{"formula": "tetragonal Ag3 Ti1", "sg": "I4/mmm", "xc": "LDA", "polycrystalline shear wave velocity [km/s]": 2.100, "Debye temperature from elastic wave velocities [K]": 279.0}
{"formula": "cubic Ag1 Co4 Ta1", "sg": "F-43m", "xc": "HSE06", "remark": "doubtful: the cells may be in different spin or electronic states, so their differences needn't come from the stated change", "density of electronic states g(E) within roughly 0.4 eV on either side of the Fermi level [states/eV per atom]": 0.544, "spin polarization around the Fermi energy [%]": -42.26, "largest atomic spin magnetic moment [μB]": 1.931}